First-principles data

HSEsol gives Mg₂₀BeSe₂₀S (space group P1) a cell volume per atom of 25.2 A^3/atom.

r2SCAN meta-GGA gives TiPd₄Zn₂Ga (space group P4/mmm) a shear modulus μ of 40.1 GPa, a Young's modulus of 111 GPa, a Poisson's coefficient ν of 0.39, a crystallographic density Dx of 9.68 g/cm³, a B of 165 GPa and a universal anisotropy index A^U of 5.1.

r²SCAN with HSE06 band edges predicts that a Bi antisite on the Sn site (Bi(Sn)) in Bi₁₂SnO₂₀ (space group I23) (in the growth limit that most favours this defect) has a ΔHf (EF = E_VBM + Eg/2) of 0.29 eV.

r2SCAN meta-GGA gives Fe4Zn (space group Fmmm) a Zn magnetic moment of -0.06 Bohr magnetons.

r2SCAN meta-GGA predicts that La₂VIr₃P₄ (space group P-4m2) has a N(EF) including spin-orbit coupling of 0.37 per eV per atom and an atomisation energy per atom including spin-orbit effects of 5.66 eV/atom.

r²SCAN+U gives Co3FeO8 (space group Cc) a mean Bader effective charge QB of Co of 1.68 e, a mean Bader effective charge QB of Fe of 1.98 e and a mean Bader effective charge QB of O of -0.88 e.

r2SCAN meta-GGA predicts that CaCuGa5 (space group P4/mmm) has a ρλ along the worst axis of 14.7 ×10⁻¹⁶ Ω m².

r2SCAN meta-GGA predicts that Ba₃In₂Ge₄ (space group C2/m) has an interband part of Im ε(ω) at a photon energy of 0.5 eV of 18, an interband part of Im ε(ω) at a photon energy of 0.75 eV of 12, an interband part of Im ε(ω) at a photon energy of 1 eV of 10, an interband part of Im ε(ω) at a photon energy of 1.25 eV of 9.1, an interband part of Im ε(ω) at a photon energy of 1.5 eV of 10 and an interband part of Im ε(ω) at a photon energy of 2 eV of 13.

r2SCAN meta-GGA predicts that Sr₂NiPt₃Ge₄ (space group P-4m2) has a Sr 4d PDOS at EF (states/eV/Sr atom) of 0.40, a Ni 3d PDOS at EF (states/eV/Ni atom) of 0.72, a Pt 5d PDOS at EF (states/eV/Pt atom) of 0.30, a Ge 4s PDOS at EF (states/eV/Ge atom) of 0.050 and a Ge 4p PDOS at EF (states/eV/Ge atom) of 0.43.

r²SCAN+U gives NiTiAsO6 (space group P-31c) a pressure coefficient of the band gap dE_g/dP of -14.1 meV/GPa, a calculated band gap volume deformation potential of 2.18 eV, a calculated dE_g^dir/d ln V of 2.44 eV, a slope of ln(magnetic moment) vs. ln(volume) of 0.28 and a B of 154 GPa.

r2SCAN meta-GGA predicts that Sr₂PtTiO₆ (space group I4/m) has an energy above the convex hull of 0.0 meV atom⁻¹, a cohesive energy Ec of 5.69 eV/atom, a crystallographic density Dx of 7.06 g/cm³ and an E_form (SOC) of -2.603 eV/atom.

r2SCAN meta-GGA predicts that V₄MnFe₃ (space group Im-3m) has a maximum local magnetic moment of 2.87 Bohr magnetons, a saturation magnetisation μ_0M_s of 0.28 T and an abs(P(EF)) of 39 %.

r2SCAN meta-GGA gives amorphous Ta82Al18 oxide (remark: a learned potential made the glass) a DC dielectric constant of 16.391.

r²SCAN+U predicts that Sr₂NiFeO₆ (space group Fm-3m) has a bare plasma frequency ωpl of 3.55 eV, a square root of the mean-square Fermi velocity of 4.00 ×10⁵ m/s, a product of resistivity and mean free path of 19.2 ×10⁻¹⁶ Ω m² and a spin polarisation of the current of 69 %.

r²SCAN+U gives Fe₂(SeO₃)₃ (space group P6₃/m) a pressure coefficient dω/dp of the highest optical phonon of 2.3 cm-1/GPa, a Grueneisen coefficient of the highest-lying vibrational mode of 0.07, a minimum mode Grüneisen parameter for frequencies at or above 50 cm-1 of -0.1 and a B0 of 29 GPa.

r²SCAN+D3(BJ) predicts that a two-dimensional (2D) nanosheet of PdSe₆I₂ (space group P-1) (3-layer-thick film) (remark: doubtful) has a harmonic average of the effective mass of holes over crystal directions of 1.183 m_0.

r²SCAN + SOC predicts that Rb2CaThTe4 (space group P2/m) has a valence-band spin splitting of 0.00 meV, a spin-splitting parameter α of the valence band of 0.00 eV Å, a spin-orbit-induced spin splitting in the conduction band of 0.00 meV and a linear spin-splitting coefficient of the conduction band of 0.00 eV Å.

LAK gives Fe7Si2O12 (space group C2/c) a calculated band gap of 0.00 eV.

HSE06 hybrid DFT predicts that Y₆Te₃Se₂S (space group C2/m) has a calculated band gap of 0.00 eV.

PET-OMAD-S (machine-learned potential) gives Mg₅In (space group Amm2) an E_form of -0.05 eV/atom.

r²SCAN+rVV10 predicts that Y₈ZnP₃Te₄ (space group R-3m) has an Y–P nearest-neighbor distance of 2.81 Å, an Y–Zn nearest-neighbor distance of 2.85 Å and an Y–Te nearest-neighbor distance of 3.09 Å.

r²SCAN's bands fitted to HSE06's (with spin-orbit coupling) gives ZnO (space group F-43m) an input bandgap (HSE06+SOC) of 2.36 eV.

r2SCAN meta-GGA predicts that SrGaSn (space group P6₃/mmc) has an unscreened plasma frequency of 1.9 eV, a root-mean-square Fermi velocity of 0.50 ×10⁶ m/s, a logarithmic moment ωln of the Eliashberg function of 7.7 meV, a ħω̄_2 of 11 meV, an Eliashberg function moment 2∫ω α²F(ω) dω of 29 meV² and a phonon energy at which the cumulative electron-phonon coupling λ(ω) reaches half its total of 5.8 meV.

r²SCAN+rVV10 with HSE06 band edges predicts that Ce(111) on K-ended KMgF3(001) (cubic perovskite structure) has an electron Schottky barrier of 2.51 eV.